TaNb2W (space group P2/m)
functional: r2SCAN meta-GGA
energy above the convex hull: 31 meV per atom
cohesive energy per atom: 7.22 eV atom⁻¹
density of states at the Fermi level: 1.02 per eV per atom
unrenormalised electronic heat capacity coefficient: 9.64 mJ/(mol K²)
density: 13.16 g/cc
formation energy with SOC: -0.019 eV atom⁻¹

hexagonal Co₃FeLaB (space group P6/mmm)
functional: r2SCAN meta-GGA
energy above the convex hull: 138 meV per atom
cohesive energy per atom: 4.96 eV atom⁻¹
density of states at the Fermi level: 0.74 per eV per atom
unrenormalised electronic heat capacity coefficient: 10.44 mJ/(mol K²)
density: 8.09 g/cc

rhombohedral Pt₉Y₂La (space group R-3m)
functional: r2SCAN meta-GGA
energy above the convex hull: 13 meV per atom
cohesive energy per atom: 6.31 eV atom⁻¹
density of states at the Fermi level: 0.76 per eV per atom
unrenormalised electronic heat capacity coefficient: 21.5 mJ/(mol K²)
density: 15.4 g/cc
formation energy with SOC: -1.009 eV atom⁻¹

rhombohedral GaCo₃Sc₂ (space group R-3m)
functional: r2SCAN meta-GGA
energy above the convex hull: 22 meV per atom
cohesive energy per atom: 4.57 eV atom⁻¹
density of states at the Fermi level: 0.69 per eV per atom
unrenormalised electronic heat capacity coefficient: 9.78 mJ/(mol K²)
density: 6.39 g/cc

rhombohedral IrCa₄O₆ (space group R-3c)
functional: r2SCAN meta-GGA
energy above the convex hull: 30 meV per atom
cohesive energy per atom: 5.55 eV atom⁻¹
density of states at the Fermi level: 0.07 per eV per atom
unrenormalised electronic heat capacity coefficient: 1.9 mJ/(mol K²)
density: 5.32 g/cc
formation energy with SOC: -2.609 eV atom⁻¹

CaPd2F11 (space group I4/mcm)
functional: r2SCAN meta-GGA
energy above the convex hull: 31 meV per atom
cohesive energy per atom: 3.33 eV atom⁻¹
density of states at the Fermi level: 0.68 per eV per atom
unrenormalised electronic heat capacity coefficient: 22.4 mJ/(mol K²)
density: 3.91 g/cc

SrCuAs2 (space group Cmcm)
functional: r2SCAN meta-GGA
energy above the convex hull: 26 meV per atom
cohesive energy per atom: 3.56 eV atom⁻¹
density of states at the Fermi level: 0.28 per eV per atom
unrenormalised electronic heat capacity coefficient: 2.60 mJ/(mol K²)
density: 5.90 g/cc

cubic RuMoWV (space group F-43m)
functional: PBEsol+DMFT
Sommerfeld constant: 11.860 mJ/(mol K²)

trigonal Al₄Ti₈CO₃ (space group P-3m1)
functional: r2SCAN meta-GGA
energy above the convex hull: 73 meV per atom
cohesive energy per atom: 5.63 eV atom⁻¹
density of states at the Fermi level: 0.55 per eV per atom
unrenormalised electronic heat capacity coefficient: 21.0 mJ/(mol K²)
density: 4.37 g/cc

monoclinic Zn₅Pt₂Y₄ (space group P2/m)
functional: r2SCAN meta-GGA
energy above the convex hull: 140 meV per atom
cohesive energy per atom: 3.84 eV atom⁻¹
density of states at the Fermi level: 0.62 per eV per atom
unrenormalised electronic heat capacity coefficient: 15.9 mJ/(mol K²)
density: 7.63 g/cc
formation energy with SOC: -0.628 eV atom⁻¹

Y2MnNi4P3 (space group P-4m2)
functional: r2SCAN meta-GGA
energy above the convex hull: 68 meV per atom
cohesive energy per atom: 4.99 eV atom⁻¹
density of states at the Fermi level: 0.50 per eV per atom
unrenormalised electronic heat capacity coefficient: 11.8 mJ/(mol K²)
density: 6.48 g/cc

hexagonal NiPaAs (space group P-6m2)
functional: r2SCAN meta-GGA
energy above the convex hull: 0.0 meV per atom
cohesive energy per atom: 5.56 eV atom⁻¹
density of states at the Fermi level: 0.19 per eV per atom
unrenormalised electronic heat capacity coefficient: 1.32 mJ/(mol K²)
density: 11.21 g/cc
formation energy with SOC: -0.947 eV atom⁻¹

cubic AlPt₂Mg₃ (space group Fd-3m)
functional: r2SCAN meta-GGA
constant-volume heat capacity at 50 K: 37.2 J/(mol K)
constant-volume heat capacity at 100 K: 84.0 J/(mol K)
constant-volume heat capacity at 200 K: 124.8 J/(mol K)
constant-volume heat capacity at 298 K: 137.4 J/(mol K)
constant-volume heat capacity at 600 K: 146.4 J/(mol K)
constant-volume heat capacity at 1000 K: 148.2 J/(mol K)

rhombohedral ordered CaS₀.₅Te₀.₅ (space group R-3m)
functional: PET-OMAD-S (machine-learned potential)
entropy at 298.15 K: 68.52 J/(mol K)

orthorhombic NiIr₂Ca₂ (space group Immm), (100) face, slab thickness = 4.3 Å
functional: PBEsol+DMFT
Sommerfeld constant: 13.430 mJ/(mol K²)

TiAgB (space group R3m)
functional: r2SCAN meta-GGA
energy above the convex hull: 81 meV per atom
cohesive energy per atom: 5.10 eV atom⁻¹
density of states at the Fermi level: 0.45 per eV per atom
unrenormalised electronic heat capacity coefficient: 3.15 mJ/(mol K²)
density: 7.02 g/cc